First-principles data

r²SCAN run on CaPd2Sn3 (C2/m) finished: computed band gap with spin-orbit coupling = 0.00 eV
r²SCAN run on tetragonal LiPaPt6 (P4/mmm) finished: computed band gap with spin-orbit coupling = 0.00 eV
r²SCAN run on tetragonal Ag15In4Sb (P4/mmm) finished: computed band gap with spin-orbit coupling = 0.00 eV
r²SCAN run on hexagonal Y3Mg3IrCuGa (P-6) finished: computed band gap with spin-orbit coupling = 0.00 eV
HSE06 run on MgZnSe (11.1% Mg) (F-43m), random substitutional alloy finished: computed band gap with spin-orbit coupling = 2.46 eV, computed gap bowing = 0.30 eV
r²SCAN run on orthorhombic MgAu6Zn5 (Immm) finished: computed band gap with spin-orbit coupling = 0.00 eV
HSE06 run on chalcopyrite TlCuS2 finished: computed band gap with spin-orbit coupling = 0.00 eV
r²SCAN run on tetragonal La5Sc4Sn4 (I4/m) finished: computed band gap with spin-orbit coupling = 0.00 eV
r²SCAN run on tetragonal W5SiB2 (I4/mcm) finished: computed band gap with spin-orbit coupling = 0.00 eV [observed: band gap 0 eV (Mo5SiB2 type (T2), a metal, no gap)]
r²SCAN run on orthorhombic Ag3Ga2Sn (Cmcm) finished: computed band gap with spin-orbit coupling = 0.00 eV
HSE06 run on monoclinic Au2GeP2 (C2/m) finished: computed band gap with spin-orbit coupling = 0.00 eV
r²SCAN run on cubic VW2Mo (F-43m) finished: computed band gap with spin-orbit coupling = 0.00 eV
r²SCANh run on cubic NiB32As32 (P-43m) finished: computed band gap with spin-orbit coupling = 1.68 eV, density = 5.30 g/cm³, energy above competing phases = 61 meV/atom
HSE06 run on InAlN (50% In) (P6_3mc), random substitutional alloy finished: computed band gap with spin-orbit coupling = 2.46 eV, computed gap bowing = 2.71 eV [observed: In0.5Al0.5N (alloy, wurtzite, P63mc): optical gap 2.56 eV (film, sputtered on sapphire, degenerate n-type 10^20-10^21 cm-3, Burstein-Moss shifted)]
r²SCAN+rVV10 run on CdGa4Bi4S (R3m) finished: computed band gap with spin-orbit coupling = 0.00 eV
HSE06 run on rhombohedral La2BiSb (R-3m) finished: computed band gap with spin-orbit coupling = 0.00 eV